Computed values

r²SCAN predicts that Pd7InGa2 (space group I4/mmm) has a resistivity–mean free path product along the worst axis of 20.0 ×10⁻¹⁶ Ω m².
r²SCAN predicts that YNi3B2 (space group P6/mmm) has a resistivity–mean free path product along the worst axis of 9.99 ×10⁻¹⁶ Ω m².
r²SCAN gives La2Mg3Ga2 (space group C2/m) a resistivity–mean free path product along the worst axis of 32.4 ×10⁻¹⁶ Ω m².
r²SCAN gives Ba2MgPd4Sn3 (space group P-4m2) a resistivity–mean free path product along the worst axis of 30.2 ×10⁻¹⁶ Ω m².
r²SCAN gives Mg2AuZn (space group Cmcm) a resistivity–mean free path product along the worst axis of 22.4 ×10⁻¹⁶ Ω m².
r²SCAN predicts that Y3AlN2 (space group P63/mmc) has a resistivity–mean free path product along the worst axis of 133 ×10⁻¹⁶ Ω m².
r²SCAN predicts that YTiCo (space group P4/nmm) has a resistivity–mean free path product along the worst axis of 11.9 ×10⁻¹⁶ Ω m².
r²SCAN gives GaTi3VSe8 (space group R3m) a resistivity–mean free path product along the worst axis of 202 ×10⁻¹⁶ Ω m² and a degree of transport spin polarisation of -100 %.
r²SCAN gives Pd6CuAl2 (space group P42/mnm) a resistivity–mean free path product along the worst axis of 12.2 ×10⁻¹⁶ Ω m².
r²SCAN predicts that TiVCAs (space group P63mc) has a resistivity–mean free path product along the worst axis of 33.9 ×10⁻¹⁶ Ω m².
r²SCAN gives Ca3Mg2Zn (space group P4/mmm) a resistivity–mean free path product along the worst axis of 13.2 ×10⁻¹⁶ Ω m².
r²SCAN gives Ti4Zn3In (space group P4/mmm) a resistivity–mean free path product along the worst axis of 53.0 ×10⁻¹⁶ Ω m².
r²SCAN predicts that Zr4PN2 (space group Cmcm) has a resistivity–mean free path product along the worst axis of 28.8 ×10⁻¹⁶ Ω m².
r²SCAN gives Fe3GeN (space group P-4m2) a resistivity–mean free path product along the worst axis of 51.3 ×10⁻¹⁶ Ω m².
r²SCAN predicts that BaHg2Tl2 (space group P42/mnm) has a resistivity–mean free path product along the worst axis of 41.1 ×10⁻¹⁶ Ω m².
r²SCAN predicts that Lu3Mg2MnS8 (space group R-3m) has a resistivity–mean free path product along the worst axis of 141 ×10⁻¹⁶ Ω m² and a degree of transport spin polarisation of 100 %.
r2SCAN+rVV10 predicts that Y2ScTe4 (space group C2/m) has a resistivity–mean free path product along the worst axis of 548 ×10⁻¹⁶ Ω m².